formula; symmetry; functional; result; expt.
Li7RhO6; R3; r2SCAN; "energy above hull 42 meV/atom; cohesive energy 4.12 eV/atom; states at Fermi level 0.27 per eV per atom; unenhanced Sommerfeld coefficient 9.0 mJ/(mol K²); density 3.33 g/cm³"; -
Ba3Co4Sn16; I4/mmm; r2SCAN; "energy above hull 104 meV/atom; cohesive energy 3.52 eV/atom; states at Fermi level 0.52 per eV per atom; unenhanced Sommerfeld coefficient 28.3 mJ/(mol K²); density 7.04 g/cm³; formation energy with spin-orbit coupling -0.169 eV/atom"; -
Hf5B6; Cmmm; r2SCAN; "energy above hull 17 meV/atom; cohesive energy 7.13 eV/atom; states at Fermi level 0.31 per eV per atom; unenhanced Sommerfeld coefficient 8.0 mJ/(mol K²); density 11.97 g/cm³; formation energy with spin-orbit coupling -0.861 eV/atom"; -
Mn3N; P6322; r2SCAN; "energy above hull 45 meV/atom; cohesive energy 3.95 eV/atom; states at Fermi level 0.46 per eV per atom; unenhanced Sommerfeld coefficient 4.36 mJ/(mol K²); density 6.29 g/cm³"; -
dititanium trisulfide (Ti2S3); C2/m; r2SCAN; "energy above hull 22 meV/atom; cohesive energy 5.27 eV/atom; states at Fermi level 0.51 per eV per atom; unenhanced Sommerfeld coefficient 6.00 mJ/(mol K²); density 3.65 g/cm³"; Ti2S3 (phase not stated): density = 3.673 g/cm³ (298 K)
ZrPd5Au6; Cmmm; r2SCAN; "energy above hull 42 meV/atom; cohesive energy 4.21 eV/atom; states at Fermi level 0.41 per eV per atom; unenhanced Sommerfeld coefficient 11.6 mJ/(mol K²); density 15.08 g/cm³; formation energy with spin-orbit coupling -0.328 eV/atom"; -
WMnRuAl; F-43m; r2SCAN; "energy above hull 134 meV/atom; cohesive energy 5.54 eV/atom; states at Fermi level 0.14 per eV per atom; unenhanced Sommerfeld coefficient 1.32 mJ/(mol K²); density 11.41 g/cm³; formation energy with spin-orbit coupling -0.262 eV/atom"; -
Y6Rh2Zn; Immm; r2SCAN; "energy above hull 18 meV/atom; cohesive energy 4.64 eV/atom; states at Fermi level 0.76 per eV per atom; unenhanced Sommerfeld coefficient 16.11 mJ/(mol K²); density 5.84 g/cm³"; -
Sc3SeS2; Immm; r2SCAN; "energy above hull 53 meV/atom; cohesive energy 5.42 eV/atom; states at Fermi level 0.53 per eV per atom; unenhanced Sommerfeld coefficient 7.44 mJ/(mol K²); density 4.14 g/cm³"; -
CaPdAu6; P4/mmm; r2SCAN; "energy above hull 79 meV/atom; cohesive energy 3.64 eV/atom; states at Fermi level 0.35 per eV per atom; unenhanced Sommerfeld coefficient 6.56 mJ/(mol K²); density 15.23 g/cm³; formation energy with spin-orbit coupling -0.299 eV/atom"; -
NiMnTe3; R-3; r2SCAN; "energy above hull 124 meV/atom; cohesive energy 3.19 eV/atom; states at Fermi level 0.61 per eV per atom; unenhanced Sommerfeld coefficient 7.25 mJ/(mol K²); density 6.92 g/cm³; formation energy with spin-orbit coupling -0.254 eV/atom"; -
Zr3Pd2Cu; P4/mmm; r2SCAN; "energy above hull 85 meV/atom; cohesive energy 5.29 eV/atom; states at Fermi level 1.05 per eV per atom; unenhanced Sommerfeld coefficient 14.82 mJ/(mol K²); density 8.41 g/cm³"; -